Calculated properties

formula, space group, system, method, remark, result, experiment
K2PtTe2, C2/m, -, TPSS, -, calculated largest energy gap near the Fermi level 0.848 eV; calculated gap between the highest occupied and lowest unoccupied levels 0.848 eV, -
IrMg2MnO6, R3, -, r2SCAN+U, -, avg. Bader charge (Mg) 1.76 e; avg. Bader charge (Mn) 1.90 e; avg. Bader charge (Ir) 1.91 e; avg. Bader charge (O) -1.22 e, -
BaBr6GeTl2, P21/c, -, r2SCAN+rVV10, -, avg. Bader vol. (Tl) 31.7 Å3; avg. Bader vol. (Ba) 27.8 Å3; avg. Bader vol. (Ge) 17.5 Å3; avg. Bader vol. (Br) 38.8 Å3, -
Ge5Si3, Cm, -, B3LYP+SOC, -, volume 22.6 Å³ per atom, -
"non-crystalline Fe–Co–Ta (51 at.% Fe, 35 at.% Co and 14 at.% Ta)", -, -, r2SCAN meta-GGA, a learned potential made the glass, material density 9.942 g/cm^3; average number of nearest neighbors per atom 12.705; average bond length 2.617 Å; ΔEf 0.075 eV/atom, -
FeMnNi3Pt(110) surface, P4mm, 5.6 Å film, PBEsol+DMFT, -, largest long-lived d-shell local moment in the paramagnetic state 3.921 μB; highest instantaneous on-site magnetic moment of the d electrons 4.005 μB, -
Au3MgTi2, P4/mmm, -, SOGGA, -, "near-Fermi-level density of states (DOS, window half-width ≈ 0.2 eV) 0.952 states/eV per atom; spin polarization near the Fermi level -1.60 %; max. atomic spin moment ms 0.304 μB", -
SSeZr, Pmn21, -, HSE06 hybrid DFT, -, calculated minimum direct band gap 1.466 eV, -
Ag2MgS4Si, I-42m, -, HSE06 hybrid DFT, -, wavenumber of the lowest-lying optical phonon at the Brillouin zone centre (negative if imaginary) 54.73 cm⁻¹, -
C10H8BrN3O2, P21/m, +2% biaxial strain in the (001) plane, evGW@r2SCAN, -, calculated electronic band gap 5.83 eV, -
Cd2Th(10-11) surface, P6/mmm, 10.6 Å film, HSE06 hybrid DFT, doubtful: it includes the strain energy of another functional's geometry, surface energy per unit area 0.94 J m⁻², -
CuS3ScSn, P21/m, -, r2SCAN meta-GGA, -, absolute value of eQV_zz/h at the scandium nucleus 5.74 MHz; highest zero-field quadrupole resonance frequency of the Sc nuclei 1.10 MHz; Sn-site Vzz -4.87 ×10²¹ V/m²; EFG asymmetry (Sn) 0.91, -
O5Sr2W, C2/c, +1.2% biaxial strain in the (001) plane, HSE06 hybrid DFT, -, volume 15.0 Å³ per atom, -
HgS2Zr, R-3m, -, AM05, -, formation energy -1.11 eV/atom, -
AlB2InO6, R-3, hole carriers, HSE06 + spin-orbit coupling, -, Seebeck coefficient S at T = 600 K and doping concentration 1e+18 cm⁻³ 862 μV/K; Seebeck coefficient S at T = 600 K and doping concentration 1e+19 cm⁻³ 664 μV/K; Seebeck coefficient S at T = 600 K and doping concentration 1e+20 cm⁻³ 466 μV/K; Seebeck coefficient S at T = 600 K and doping concentration 1e+21 cm⁻³ 269 μV/K, -
SrSnN2, I-42d, -, rev-vdW-DF2, -, average electron effective mass 0.23 m0, -
full-Heusler Ru2SnTi, -, "point defect B(Sn), in the growth that favours it most", r2SCAN with HSE06 band edges, -, midgap formation energy 1.56 eV, -
AuCoS2, P63/mmc, -, r2SCAN meta-GGA, -, hole effective mass mh* in the (001) plane 2.8 m0; c-axis hole effective mass 0.54 m0, -
ScZrAl2, Pmmm, -, r2SCAN meta-GGA, -, absolute value of eQV_zz/h at the zirconium nucleus 16.6 MHz; highest zero-field quadrupole resonance frequency of the Zr nuclei 4.88 MHz; Al-site Vzz -2.46 ×10²¹ V/m²; EFG asymmetry (Al) 0.01; absolute value of eQV_zz/h at the aluminum nucleus 8.71 MHz; highest zero-field quadrupole resonance frequency of the Al nuclei 2.61 MHz, -
Al9Ga2Zn, P4/mmm, -, r2SCAN meta-GGA, -, avg. Bader vol. (Zn) 17.3 Å3; avg. Bader vol. (Ga) 20.0 Å3; avg. Bader vol. (Al) 14.9 Å3, -
Al6Mn5, Immm, -, HSE06 hybrid DFT, doubtful, volume 15.7 Å³ per atom, -
Fr2P2Si, Ibam, -, r2SCAN+rVV10, -, c-axis hole effective mass 0.50 m0; mh* (∥ b) 1.6 m0; hole eff. mass (a direction) 1.8 m0, -
zirconium titanate, P1, -, r2SCAN meta-GGA, -, C45 15.7 GPa; C46 -7.0 GPa; C56 6.1 GPa, -
Sn(110) on cubic HfO2(111), -, -, r2SCAN+rVV10, -, shortest nearest-neighbour distance across the interface 2.08 Å; interfacial dipole 0.30 eV, -
disilver sulfide, Cmcm, conduction electrons, HSE06 + spin-orbit coupling, -, Seebeck coefficient S at T = 600 K and doping concentration 1e+18 cm⁻³ -503 μV/K; Seebeck coefficient S at T = 600 K and doping concentration 1e+19 cm⁻³ -308 μV/K; Seebeck coefficient S at T = 600 K and doping concentration 1e+20 cm⁻³ -143 μV/K; Seebeck coefficient S at T = 600 K and doping concentration 1e+21 cm⁻³ -73 μV/K, -
α-gallium(III) fluoride, -, on the r2SCAN structure, QSGW, -, "calculated smallest direct band-gap energy Eg,dir 12.54 eV", band gap = 9.6 eV (rhombohedral)
AgBaMg, P4/nmm, -, WC, -, calculated electronic band gap 0.00 eV, -
Mg5Rh4Ir, P4/mmm, -, r2SCAN meta-GGA, -, reflectance at a wavelength of 450 nm 50 %; reflectance at a wavelength of 550 nm 52 %; reflectance at a wavelength of 633 nm 57 %; reflectance at a wavelength of 650 nm 60 %, -
BaCdFP, P4/nmm, -, HSE06 hybrid DFT, -, calculated electronic band gap 1.86 eV, -
La2NiS5Sc, Cmc21, -, r2SCAN meta-GGA, -, C44 29.8 GPa; C55 51.9 GPa; C66 42.1 GPa, -
LiMgPd9W, I4/mmm, -, AM05, doubtful: it includes the strain energy of another functional's geometry, formation energy -0.27 eV/atom, -
Cs2InO4Tl, P2/m, -, MACE-MPA-0 (machine-learned potential), -, arithmetic mean of the Voigt and Reuss shear moduli 29.30 GPa; Hill-averaged Young's modulus 77.64 GPa; highest zone-center phonon frequency of the computed cell 408.4 cm⁻¹; Poisson's ratio (Voigt–Reuss–Hill average) 0.325; vL (polycrystal) 3.924 km s⁻¹; isotropic aggregate VS 1.998 km s⁻¹, -